Calculated properties

C2H6Hg in P21/c | r2SCAN+D3(BJ)-ATM | volume of the conventional unit cell: 194.8 Å³ | number of formula units Z: 2